DFT results

Q: What does DFT-r2SCAN give for UCu4Ag (F-43m, #216)?
A: The magnitude of m_s(U) with SOC is 2.09 μB.

Q: What does PBEsol with spin–orbit coupling give for W2CoB2 (Immm)?
A: The Drude plasma frequency is 4.1 eV, the rms electron speed at E_F is 0.35 ×10⁶ m/s, the D(E_F) including both spins is 0.52 per eV per atom, the electron–phonon coupling constant λ is 0.31, the electron-phonon coupling parameter for transport is 0.35 and the phonon energy at which the cumulative transport electron-phonon coupling reaches half its total is 23 meV.

Task: estimate the DFT-r2SCAN result for Ba2Zn4Ga3Sn (P-4m2, #115).
Answer: Zn–Ga nearest-neighbor distance 2.63 angstrom, Zn–Sn nearest-neighbor distance 2.76 angstrom and Ba–Zn nearest-neighbor distance 3.46 angstrom

Task: estimate the DFT-r2SCAN result for Sc2NiAl (P4/mmm).
Answer: enthalpy of formation -0.47 eV/atom

Task: estimate the DFT-r2SCAN result for O and P on each other's sites in PdP2O6 (Pmna) (charge: 0) (remark: ends as another defect, in which an exchanged atom lies far from the site that it was given).
Answer: formation energy of a pair of neighbouring anti-site defects 10.54 eV

Q: What does r2SCAN+rVV10 with HSE06 band edges give for a HfSSe/PdSe2 van der Waals heterostructure (remark: this method failed a lab check: barrier for holes)?
A: The VBM of PdSe2 relative to HfSSe is 0.198 eV.

Task: estimate the r2SCAN+rVV10 result for HgAsS2Br (P2_1/m, #11).
Answer: effective mass of holes in the b direction 0.10 mₑ, effective hole mass 18° away from the [101] direction 4.0 mₑ and hole effective mass along [10−1] 12 mₑ

Q: What does r2SCAN+rVV10 give for As8Te3 (R-3m, #166)?
A: The compression modulus is 40 GPa.

Task: estimate the r2SCAN with HSE06 band edges result for the hydrogen interstitial in AgAl3As2Se2 (P-4m2, #115) (in the growth that favours it most).
Answer: formation energy E_f of the defect with charge +1 for a Fermi level at the top of the valence band 0.86 eV and formation energy E_f of the defect with charge -1 for a Fermi level at the top of the valence band 2.85 eV

Q: What does DFT-r2SCAN give for LiBa2B5O10 (P2_1/m, #11)?
A: The bulk-to-shear modulus ratio is 2.23, the longitudinal elastic wave velocity (v_l) is 5.61 km/s, the S-wave velocity V_S is 2.97 km/s, the average speed of sound is 3.32 km/s, the Debye temperature θ_D is 436 K and the glass limit of κ_lat is 1.3 W/m-K.

Q: What does DFT-r2SCAN give for CaVSeO6 (P-31c)?
A: The net magnetization is 0.00 μB/atom.

Task: estimate the DFT-r2SCAN result for SiGeO4 (P1) (+1% biaxial strain in the (100) plane, other dimensions held).
Answer: E_strained − E_unstrained 0.734 meV per atom and average in-plane stress (tensile positive) 0.847 GPa

Task: estimate the r2SCAN+rVV10 with HSE06 band edges result for Imma BaAg2(011) on Immm K2PtS2(011) (remark: this method failed a lab check: a barrier's change between two metals on one substrate).
Answer: n-type Schottky barrier height 0.52 eV and p-type Schottky barrier height 1.89 eV

Q: What does PBEsol+D3(BJ) give for Ba2AlSnAs (P21/m) (remark: doubtful: it includes the strain energy of another functional's geometry)?
A: The enthalpy of formation is -0.78 eV/atom.

Task: estimate the DFT-r2SCAN result for DyIrGe2 (Immm, #71).
Answer: L* value 71, a* 0.00, b* (CIELAB color) 0.00 and C* 0.00

Task: estimate the Boltzmann equation in the hybrid HSE06 result for YLF (LiYF4).
Answer: relative coherence contribution to the lattice thermal conductivity at 300 K (BTE, HSE06) 9.70 %, ratio of maximum to minimum directional lattice thermal conductivity at 300 K from the Boltzmann transport equation with HSE06 1.29, smallest eigenvalue of κ_lat (HSE06, phonon BTE, T = 300 K) 4.81 W/m-K, mode-averaged relative phonon linewidth ⟨Γ/ω⟩ (HSE06 + BTE, 300 K) 2.22 % and average lattice thermal conductivity at 300 K (HSE06) 5.3 W/m-K
Experimentally, it has a thermal conductivity of 6.3 W/(m K) (tetragonal, single crystal, 300 K, undoped).